TlPb2BiO4 [No. 31] by r²SCAN+rVV10 => mean atomic volume 19.5 Å^3/atom
non-crystalline SiAlON (37.4 at.% Si, 3.7 at.% Al, 15.9 at.% O and 43 at.% N) by r²SCAN+rVV10 (remark: a learned potential made the glass) => harmonic heat capacity at 100 K 0.176 J g⁻¹ K⁻¹, harmonic heat capacity at 150 K 0.328 J g⁻¹ K⁻¹, harmonic heat capacity at 200 K 0.470 J g⁻¹ K⁻¹, harmonic heat capacity at 250 K 0.594 J g⁻¹ K⁻¹, harmonic heat capacity at room temperature 0.699 J g⁻¹ K⁻¹, harmonic heat capacity at 400 K 0.857 J g⁻¹ K⁻¹
gallium sesquioxide [No. 194] by r2SCAN meta-GGA => stiffness coefficient c11 342 GPa, stiffness coefficient c12 232 GPa, stiffness coefficient c13 115 GPa, stiffness coefficient c33 351 GPa, stiffness coefficient c44 104 GPa
scottyite (BaCu2Si2O7), (001) facet, terminated by 2 O over BaO2 (out of BaSi2O2), O, 2 Si (out of BaSi2O2) and 2 Cu by r2SCAN meta-GGA => Δz of surface O (positive away from the slab center) -0.65 Å